Computed values

ScMo3N6 (P6_322) was studied in r2SCAN, where its mass density equals 5.87 g cm⁻³, its cohesive energy equals 5.58 eV per atom and its N(EF) equals 0.65 per eV per atom. AgBr2Cl (Cm) was studied in r2SCAN, where its mass density equals 4.52 g cm⁻³ and its cohesive energy equals 2.01 eV per atom. Within r²SCAN+rVV10, Gd2RuO5 (P21/c) is found to have a mass density of 8.64 g cm⁻³, an energy above the lowest-energy combination of other phases of 53 meV/atom, a cohesive energy of 6.51 eV per atom and a N(EF) of 0.11 per eV per atom. amorphous Sn74In19Si7 oxide was studied in r²SCAN+rVV10 (remark: a learned potential made the glass), where its ρ equals 6.32 g cm⁻³. Within r2SCAN, ScWN3 (R3c) is found to have a mass density of 7.78 g cm⁻³ and a cohesive energy of 6.38 eV per atom. LiCo2F6 (C2) was studied in r²SCAN+U, where its mass density equals 3.96 g cm⁻³. HfGe2N4 (Pbam) was studied in r2SCAN, where its mass density equals 7.41 g cm⁻³, its energy above the lowest-energy combination of other phases equals 56 meV/atom and its cohesive energy equals 5.43 eV per atom. Within r²SCAN+rVV10, Cu2CdSiTe2Se2 (Fmm2) is found to have a mass density of 5.71 g cm⁻³, an energy above the lowest-energy combination of other phases of 32 meV/atom and a cohesive energy of 3.41 eV per atom.